Simulation summary

| formula | space group | functional | average energy of the polar LO modes [meV] | high-frequency dielectric constant ε<sub>∞</sub> used in the polaron model | zero-frequency permittivity ε(0) used in polaron modelling |
|---|---|---|---|---|---|
| NaHg2ScO4 | C2/m | DFT-r2SCAN | 60 | 4.58 | 10.1 |